Crystal	Space group	System	Functional	Remark	Result
Ag2CdSiTe2Se2	C2	-	r2SCAN with spin–orbit coupling	The undoped crystal's own electrons and holes change the coefficient by 10 μV/K or more up to 10¹⁹ per cm³ at 900 K, and the second set's often at heavier doping and lower temperature too. Those values hang on the gap, and on giving electrons and holes the same relaxation time. r2SCAN usually makes a gap too narrow. HSE06 gives these bands a gap of 1.18 eV	intrinsic electrical conductivity in the most conductive direction divided by the relaxation time at 600 K 0.0033 ×10¹⁸ per Ω m s; intrinsic electrical conductivity in the most conductive direction divided by the relaxation time at 900 K 0.073 ×10¹⁸ per Ω m s; undoped conductivity-to-relaxation-time ratio in the second most conductive principal direction at 600 K 0.0032 ×10¹⁸ per Ω m s; undoped conductivity-to-relaxation-time ratio in the second most conductive principal direction at 900 K 0.070 ×10¹⁸ per Ω m s; undoped σ/τ along the least conducting axis at 600 K 0.0027 ×10¹⁸ per Ω m s; undoped σ/τ along the least conducting axis at 900 K 0.060 ×10¹⁸ per Ω m s
IrPtSi2Zn4	#187	-	r²SCAN	-	unscreened Drude ħω_p 5.12 eV; minimum unscreened plasma energy over polarizations 1.68 eV; lowest plasmon frequency 18.08 eV; solar absorptance αs (opaque) 50 %; fraction of daylight transmitted by a 10-nm-thick film 33 %; spectral width of the hyperbolic regime 0.32 eV
POBr3	Pnma	-	HSE	-	calculated energy gap 4.4 eV
B4NPSb2	#160	-	r²SCAN	-	lowest optical phonon frequency at Γ (imaginary shown as negative) -215.9 1/cm
Cs3Na2O8TlV2	#6	-	HSE	-	calculated energy gap 5.3 eV
Co2RuSi2	#160	-	DFT-LDA	-	DOS within ~0.2 eV of EF 0.921 states/eV per atom; spin polarisation in the vicinity of the Fermi level -15.53 %; maximum atom-resolved spin moment 0.380 μB
crystalline Pt3Ag/amorphous HfSiO4 stack	-	-	r²SCAN	a learned potential made the glass	work function Φ of the detached electrode 5.369 eV; unrelaxed interfacial separation energy per unit area 0.674 J m⁻²
SrFe2Si2	I4/mmm	-	r2SCAN+DMFT at 600 K with a fixed double counting	-	share of the density of states projected onto magnetic ions at the poorer gap edge in dynamical mean-field theory (0 if there is no gap or a wide band sets it) 0.00 %; mean persistent Fe moment (DMFT) 0.86 μB
Ga2Ta2W	#127	-	r²SCAN	-	interband ε2 at 3 eV 17; interband ε2 at 5 eV 10
Mn2Ni3	#166	(10-10)-plane biaxial strain: -2.4%	GGA-PBEsol	-	spin polarisation in the vicinity of the Fermi level -27.82 %; average in-plane stress (tensile positive) -12.28 GPa
AsInO3	#160	-	r²SCAN	-	G-modulus 25 GPa; E-modulus 69 GPa
Sr2Ag7Ga	P-4m2	-	r²SCAN	metallic, and in good metals electrons carry most of the heat	longitudinal sound velocity 3.09 km s⁻¹; Debye velocity 1.24 km s⁻¹; minimal lattice thermal conductivity (k_min) 0.36 W m-1 K-1
Ag2CdSSe3Sn	#8	electrons as charge carriers	HSE06 with spin–orbit coupling	-	thermopower at room temperature for a doping level of 1e+18 cm⁻³ -219 μV K⁻¹; thermopower at room temperature for a doping level of 1e+19 cm⁻³ -78 μV K⁻¹; thermopower at room temperature for a doping level of 1e+20 cm⁻³ -23 μV K⁻¹
Ca2Sb2S5	P21/c	Ca on Sb's site, site 4e at 0.38 0.66 0.95, in the growth that favours it most	r2SCAN+rVV10 with HSE06 band edges	further charges may be stable	formation energy (EF = Eg/2) 0.62 eV
LaMg5Ge2	Immm	-	r²SCAN	-	G-modulus 36.1 GPa; E-modulus 88.5 GPa; negative ratio of transverse to axial strain 0.23; density ρ 3.71 g cm⁻³; bulk modulus 53.7 GPa; universal anisotropy 0.65
amorphous indium zinc hafnium oxide (In0.76Zn0.18Hf0.06O1.44)	-	-	r2SCAN+rVV10	a learned potential made the glass; this method failed its lab check; its conductivities tend to be low	κ at room temperature in the Allen-Feldman model 0.816 W m-1 K-1; coefficient of thermal diffusivity at room temperature 0.321 mm²/s